First-principles data

Task: estimate the r2SCAN+rVV10 shifted to the HSE06 gap result for sodium titanium tin chloride (Na$_{2}$TiSnCl$_{8}$) (P2/m).
Answer: onset of direct absorption at 10 per μm 0.97 eV and efficiency of an ideal solar cell 0.5 μm thick by direct absorption 26.5 %

Task: estimate the r2SCAN shifted to the HSE06 gap result for radium calcium tungsten oxide (Ra$_{2}$CaWO$_{6}$) (Fm$\bar{3}$m).
Answer: onset of direct absorption at 10 per μm 4.79 eV, direct absorption at 589 nm 0.00 per μm and efficiency of an ideal solar cell 0.5 μm thick by direct absorption 0.0 %

Q: What does r2SCAN shifted to the HSE06 gap give for lithium magnesium rhenium oxide (Li$_{4}$MgReO$_{6}$) (C2)?
A: The onset of direct absorption at 10 per μm is 1.77 eV and the efficiency of an ideal solar cell 0.5 μm thick by direct absorption is 20.5 %.

Q: What does r2SCAN shifted to the HSE06 gap give for K$_{3}$CaP$_{2}$O$_{8}$ (C2/m)?
A: The onset of direct absorption at 10 per μm is 1.62 eV and the efficiency of an ideal solar cell 0.5 μm thick by direct absorption is 21.8 %.

Q: What does r2SCAN+rVV10 shifted to the HSE06 gap give for ordered RbBr$_{0.75}$Cl$_{0.25}$ (Pm$\bar{3}$m)?
A: The onset of direct absorption at 10 per μm is 6.48 eV, the direct absorption at 589 nm is 0.00 per μm and the efficiency of an ideal solar cell 0.5 μm thick by direct absorption is 0.0 %.